r²SCAN gives LaHf2N3 (P-3m1) an energy above the ground-state hull of 0.0 meV per atom, an E_coh of 7.02 eV per atom, a total DOS at the Fermi energy of 0.23 per eV per atom, a γ_band of 3.24 mJ/(mol K²), a crystal density of 11.1 g/cm³ and a formation energy with SOC of -1.842 eV per atom.